Ag6SiF12 (R-3); HSE; calculated band gap in one spin channel: 3.81 eV
La4IrO7 (C2/m); HSE; calculated band gap in one spin channel: 2.87 eV
Ca8Fe3N8 (C2/m); HSE; calculated band gap in one spin channel: 1.75 eV
LiMn3S4F2 (P-3m1); HSE; calculated band gap in one spin channel: 2.03 eV